Computed values

Compound  Space group  Theory  Result
orthorhombic RbBaAs  Pnma  r2SCAN+rVV10  shortest Ba–As distance 3.25 Å; shortest Rb–As distance 3.55 Å
tetragonal CrPd9Cu2  P4/mmm  r2SCAN meta-GGA  shortest Pd–Cu distance 2.71 Å; d_NN(Pd–Pd) 2.72 Å; shortest Cr–Pd distance 2.73 Å
orthorhombic Y6Mg5Sn  Cmmm  r2SCAN meta-GGA  shortest Y–Mg distance 3.21 Å; shortest Y–Sn distance 3.27 Å
tetragonal CaSc2Ni2  P4/mbm  r2SCAN meta-GGA  shortest Sc–Ni distance 2.68 Å; shortest Ca–Ni distance 2.97 Å
hexagonal Y7Ni5In6Ge3  P-6  r2SCAN meta-GGA  shortest Ni–Ge distance 2.36 Å; shortest Ni–In distance 2.65 Å; shortest Y–Ni distance 2.86 Å; shortest Y–Ge distance 2.98 Å
rhombohedral ScPd4Ga2Al  R-3m  r2SCAN meta-GGA  shortest Pd–Al distance 2.52 Å; shortest Pd–Ga distance 2.62 Å; shortest Sc–Pd distance 2.77 Å
tetragonal Sc2CuZn  P4/mmm  r2SCAN meta-GGA  shortest Sc–Cu distance 2.84 Å; shortest Sc–Zn distance 2.84 Å
tetragonal Ba2CaMg3  P4/mmm  r2SCAN meta-GGA  shortest Ca–Mg distance 3.46 Å; shortest Ba–Mg distance 3.77 Å
trigonal CdIr2O6  P-31m  r2SCAN meta-GGA  shortest Ir–O distance 1.96 Å; shortest Cd–O distance 2.31 Å
monoclinic Cu2CdSiSeS3  Cm  r2SCAN meta-GGA  shortest Si–S distance 2.15 Å; shortest Si–Se distance 2.28 Å; shortest Cu–S distance 2.29 Å; shortest Cd–S distance 2.55 Å
orthorhombic Y3Pt3Al  Cmcm  r2SCAN meta-GGA  shortest Pt–Al distance 2.50 Å; d_NN(Pt–Pt) 2.88 Å; shortest Y–Pt distance 2.89 Å
monoclinic Sr2Zn2Sb3  C2/m  r2SCAN+rVV10  shortest Zn–Sb distance 2.69 Å; shortest Sr–Sb distance 3.27 Å
Rb2CePmSe4  P2/m  r2SCAN+rVV10  shortest Pm–Se distance 2.96 Å; shortest Ce–Se distance 2.99 Å; shortest Rb–Se distance 3.42 Å
rhombohedral Ge3As2Se6  R-3m  r2SCAN+rVV10  shortest As–Se distance 2.63 Å; shortest Ge–Se distance 2.75 Å
cubic IrPSe  P213  r2SCAN meta-GGA  shortest P–Se distance 2.32 Å; shortest Ir–P distance 2.36 Å
BaMg2Pt2  I4/mmm  r2SCAN meta-GGA  shortest Mg–Pt distance 2.71 Å; shortest Ba–Pt distance 3.38 Å